Computed values

When AlAgCu in I4mm, No. 107 is calculated with DFT-r2SCAN, the incompressibility is 127 GPa.

We ran r²SCAN+U on Co2BaF6 in P-31m, No. 162 and found that its incompressibility is 69 GPa.

We ran DFT-r2SCAN on LiFeP in P4/nmm (no spin) and found that its incompressibility is 84 GPa.

We ran r²SCAN+rVV10 on tetragonal VPbO3 and found that its incompressibility is 73 GPa.

When ZnHgSeS in Cc, No. 9 is calculated with DFT-PBEsol, the incompressibility is 63 GPa.

When Ga4Ni3Co in I4/mmm, No. 139 is calculated with DFT-r2SCAN, the incompressibility is 172 GPa.

When ZnVTi4 in C2/m, No. 12 is calculated with DFT-r2SCAN, the incompressibility is 116 GPa.

When V2HfO7 in Pa-3, No. 205 is calculated with DFT-r2SCAN, the incompressibility is 79 GPa.

We ran r²SCAN+rVV10 on BiTl9Te6 in I4/m, No. 87 and found that its incompressibility is 30 GPa.

When SnPt6Zr in P4/mmm, No. 123 is calculated with DFT-r2SCAN, the incompressibility is 226 GPa.

When BaRuSi in P4/nmm is calculated with DFT-r2SCAN, the incompressibility is 25 GPa.

We ran r²SCAN+U on NiK2F6 in Fm-3m, No. 225 and found that its incompressibility is 25 GPa.

We ran DFT-r2SCAN on DyFeSi3 in I4mm and found that its incompressibility is 130 GPa.

We ran DFT-r2SCAN on CuY2As in Amm2, No. 38 and found that its incompressibility is 84 GPa.

When U3Cu2Se7 in P63, No. 173 is calculated with DFT-r2SCAN, the incompressibility is 68 GPa.

When CrSbS4 in C2/m, No. 12 is calculated with r²SCAN+rVV10, the incompressibility is 39 GPa.

We ran DFT-r2SCAN on Hf2CoCuGe2 in P3m1 and found that its incompressibility is 155 GPa.

We ran DFT-r2SCAN on Mg7Y in I4/mmm, No. 139 and found that its incompressibility is 41 GPa.

We ran DFT-PBEsol on NaCaP in P-62m and found that its incompressibility is 45 GPa.

We ran DFT-r2SCAN on Zr2CN in I41/amd, No. 141 and found that its incompressibility is 247 GPa.

When half-Heusler NbIrGe in F-43m is calculated with DFT-r2SCAN, the incompressibility is 205 GPa.

When SnHoGe in Cmcm, No. 63 is calculated with DFT-r2SCAN, the incompressibility is 73 GPa.

We ran DFT-r2SCAN on AuIr2Mg6 in P-3m1, No. 164 and found that its incompressibility is 89 GPa.

We ran DFT-r2SCAN on Ti2Y2LiO5S2 in Immm, No. 71 and found that its incompressibility is 137 GPa.

We ran MACE-MPA-0 (machine-learned potential) on InLaLi2O4 in I-42m, No. 121 and found that its incompressibility is 84 GPa.

We ran r²SCAN+rVV10 on TaMnS4 in P2/m, No. 10 and found that its incompressibility is 36 GPa.

When Ca2La4Hf2ON in I4/mmm is calculated with DFT-PBEsol, the incompressibility is 62 GPa.

When Al2BaGe2O8 in P-3, No. 147 is calculated with PET-OMat-S (machine-learned potential), the incompressibility is 75 GPa.

We ran r²SCAN+rVV10 on ScHo3O6 in R-3, No. 148 and found that its incompressibility is 168 GPa.

We ran DFT-r2SCAN on Hf2Mn in Fd-3m and found that its incompressibility is 99 GPa.

We ran r²SCAN+rVV10 on MoLiS2 in P-1, No. 2 and found that its incompressibility is 91 GPa.

We ran r²SCAN+rVV10 on Ru2ZrGe in Fm-3m and found that its incompressibility is 229 GPa.